Simulation summary

## IrHF₆ (C2/m)
r²SCAN+rVV10 results
conduction-band density-of-states effective mass: 13 m_e
CB effective density of states at room temperature: 1.2e+21 per cm³
ΔE to next CB (same spin): 0.50 eV
effective hole mass: 36 m_e
hole density-of-states effective mass: 20 m_e
effective valence band density of states (300 K): 2.2e+21 per cm³

## Rb₂GeVF₆ (Fm3̄m)
r²SCAN+U results
conduction-band density-of-states effective mass: 2.2 m_e
CB effective density of states at room temperature: 8.3e+19 per cm³
ΔE to next CB (same spin): 0.26 eV
exchange splitting between the conduction band minima of the two spin channels: 0.25 eV
effective hole mass: 28 m_e
hole density-of-states effective mass: 27 m_e

## HgLi₂P₄O₁₂ (P2₁/c)
DFT-r2SCAN results
conduction-band density-of-states effective mass: 1.0 m_e
CB effective density of states at room temperature: 2.7e+19 per cm³
energy difference between the first and second conduction bands: 0.32 eV
effective hole mass: 13 m_e
hole density-of-states effective mass: 14 m_e
effective valence band density of states (300 K): 1.3e+21 per cm³

## Fr₂HF₄ (P4/mmm)
DFT-r2SCAN results
conduction-band density-of-states effective mass: 30 m_e
CB effective density of states at room temperature: 4.2e+21 per cm³
ΔE to next CB (same spin): 4.19 eV
effective hole mass: 29 m_e
hole density-of-states effective mass: 14 m_e
effective valence band density of states (300 K): 1.3e+21 per cm³

## PdCdCsF₆ (Imma)
DFT-r2SCAN results
conduction-band density-of-states effective mass: 4.1 m_e
CB effective density of states at room temperature: 2.1e+20 per cm³
ΔE to next CB (same spin): 0.25 eV
effective hole mass: 0.60 m_e
hole density-of-states effective mass: 2.2 m_e
effective valence band density of states (300 K): 7.9e+19 per cm³

## RhIn₃Rb₃O₈ (R3̄m)
DFT-r2SCAN results
conduction-band density-of-states effective mass: 1.1 m_e
CB effective density of states at room temperature: 3e+19 per cm³
ΔE to next CB (same spin): 2.28 eV
exchange splitting between the conduction band minima of the two spin channels: 1.97 eV
effective hole mass: 5.0 m_e
hole density-of-states effective mass: 4.3 m_e

## MgAgKS₂ (P2/c)
r²SCAN+rVV10 results
conduction-band density-of-states effective mass: 0.72 m_e
CB effective density of states at room temperature: 1.5e+19 per cm³
energy difference between the first and second conduction bands: 0.25 eV
effective hole mass: 0.73 m_e
hole density-of-states effective mass: 1.1 m_e
effective valence band density of states (300 K): 3.1e+19 per cm³

## CaPF₇ (P1̄)
DFT-r2SCAN results
conduction-band density-of-states effective mass: 0.67 m_e
CB effective density of states at room temperature: 1.4e+19 per cm³
energy difference between the first and second conduction bands: 1.04 eV
effective hole mass: 25 m_e
hole density-of-states effective mass: 23 m_e
effective valence band density of states (300 K): 2.8e+21 per cm³

## Fe2SnCl6 (C2/m)
r²SCAN+U results
conduction-band density-of-states effective mass: 8.4 m_e
CB effective density of states at room temperature: 6.1e+20 per cm³
ΔE to next CB (same spin): 0.15 eV
effective hole mass: 1.8 m_e
hole density-of-states effective mass: 3.0 m_e
effective valence band density of states (300 K): 1.3e+20 per cm³

## Np₂LiRb₂Se₆ (C2/m)
r²SCAN+rVV10 results
conduction-band density-of-states effective mass: 5.9 m_e
CB effective density of states at room temperature: 3.6e+20 per cm³
ΔE to next CB (same spin): 0.08 eV
effective hole mass: 4.3 m_e
hole density-of-states effective mass: 5.5 m_e
effective valence band density of states (300 K): 3.2e+20 per cm³

## ZnGeSe₂ (R3m)
r²SCAN+rVV10 results
conduction-band density-of-states effective mass: 1.8 m_e
CB effective density of states at room temperature: 6e+19 per cm³
energy difference between the first and second conduction bands: 1.06 eV
effective hole mass: 0.68 m_e
hole density-of-states effective mass: 2.2 m_e
effective valence band density of states (300 K): 8e+19 per cm³

## IrLa₆Cl₁₁ (C2/m)
r²SCAN+rVV10 results
conduction-band density-of-states effective mass: 7.5 m_e
CB effective density of states at room temperature: 5.2e+20 per cm³
energy difference between the first and second conduction bands: 0.20 eV
effective hole mass: 5.0 m_e
hole density-of-states effective mass: 6.3 m_e
effective valence band density of states (300 K): 4e+20 per cm³

## Ba2SrTeO6 (R-3)
DFT-r2SCAN results
conduction-band density-of-states effective mass: 0.48 m_e
CB effective density of states at room temperature: 8.5e+18 per cm³
energy difference between the first and second conduction bands: 1.29 eV
effective hole mass: 4.2 m_e
hole density-of-states effective mass: 10 m_e
effective valence band density of states (300 K): 8e+20 per cm³

## KErSnBr6 (P312)
r²SCAN+rVV10 results
conduction-band density-of-states effective mass: 3.0 m_e
CB effective density of states at room temperature: 1.3e+20 per cm³
energy difference between the first and second conduction bands: 0.09 eV
effective hole mass: 4.2 m_e
hole density-of-states effective mass: 6.1 m_e
effective valence band density of states (300 K): 3.8e+20 per cm³

## Cs₂GeI₂Br₄ (I4/mmm)
r²SCAN+rVV10 results
conduction-band density-of-states effective mass: 0.31 m_e
CB effective density of states at room temperature: 4.2e+18 per cm³
energy difference between the first and second conduction bands: 4.35 eV
effective hole mass: 1.2 m_e
hole density-of-states effective mass: 3.3 m_e
effective valence band density of states (300 K): 1.5e+20 per cm³

## AgNa₂Br₂Cl (I4/mmm)
r²SCAN+rVV10 results
conduction-band density-of-states effective mass: 0.35 m_e
CB effective density of states at room temperature: 5.3e+18 per cm³
energy difference between the first and second conduction bands: 2.69 eV
effective hole mass: 1.4 m_e
hole density-of-states effective mass: 7.2 m_e
effective valence band density of states (300 K): 4.9e+20 per cm³